Calculations on UNb3B6 in #38 with DFT-PBE yield a ΔEf of -0.24 eV per atom.
Calculations on AcTeBr in P21/c with DFT-r2SCAN yield a ΔEf of -2.09 eV per atom.